First-principles data

crystal  functional  volume of the conventional unit cell [Å³]  number of formula units Z
α-Ta₂C  OFR2  41.17  1